DFT results

Compound & Symmetry & Functional & Remark & Net magnetic moment [μB per formula unit] \\
\hline
orthorhombic ErIrP & Pnma & GGA-PBEsol & 4f moments left out & 0.00 \\
ZrTi4N5 & I4/m & r²SCAN & - & 0.00 \\
orthorhombic C2FeV2 & Cmc21 & GGA-PBEsol & another spin order may be lower & 1.04 \\
tetragonal GdO16TaZr6 & I-4m2 & r²SCAN & the magnetic order is undecided & 7.00 \\
tetragonal H2Ti2Zn & I4/mmm & rev-vdW-DF2 & - & 0.00 \\
La2Ni3MnSn4 & P-4m2 & LDA & not the ground state & 3.22 \\
monoclinic K2Si2O5 (potassium disilicate) & C2/c & r²SCAN & - & 0.00 \\
monoclinic GaNiZn5 & C2/m & r²SCAN & - & 0.00 \\
hexagonal Fe3GeTe2 (FGT) & P63/mmc & LDA & - & 5.94 \\
monoclinic FeGaV4 & C2/m & r²SCAN & - & 1.39 \\
orthorhombic H6NO6P2V & Cmc21 & r2SCAN+U+rVV10 & - & 0.00 \\
Mg4MnPt5 & P4/mmm & r²SCAN & - & 0.00 \\
monoclinic As2BeO6 & C2 & r²SCAN & - & 0.00 \\
CsFe2O4 & P6322 & r2SCAN+U & - & 0.00 \\
orthorhombic As2CuLiSr2 & Pmmn & r2SCAN+rVV10 & - & 0.00 \\
raspite-type PWO & - & r2SCAN+rVV10 & - & 0.00 \\
monoclinic CaNb3O8 & Cm & r²SCAN & - & 0.98 \\
Fe5Co4B2 & I41/amd & r²SCAN & the magnetic order is undecided & 20.5 \\
hexagonal AuMo2N3 & P-6m2 & r²SCAN & - & 0.00 \\
β-boron trioxide & - & r2SCAN+U & - & 0.00 \\
ZrCr4P2 & P42/mnm & r²SCAN & - & 0.00 \\
rhombohedral Cl4KRb2Tl & R-3m & r2SCAN+rVV10 & - & 0.00 \\
monoclinic Cl2H4MnOS & C2 & r2SCAN+D3(BJ) & another spin order may be lower & 5.00 \\
AgPd2Se3 & P-3m1 & r2SCAN+rVV10 & - & 0.00 \\
hexagonal Ge2S3 & P63/mmc & vdW-DF-cx & - & 0.00 \\
cubic GeMo3Tc4 & Im-3m & GGA-PBEsol & - & 0.00 \\
monoclinic CrNbTe4Zr & Cm & r²SCAN & - & 0.00 \\
W3Te4Se2 & C2/c & r2SCAN+rVV10 & - & 0.00 \\
rhombohedral Al2B2CaO7 & R32 & HSE06 & - & 0.00 \\
trigonal Au2Co3O6 & P-3m1 & r2SCAN+U & - & 0.4 \\
orthorhombic Cs2HfNa2Te4 & C222 & r2SCAN+rVV10 & - & 0.00 \\
NaBa4U3O12 & Im-3m & r2SCAN+U & - & 0.00 \\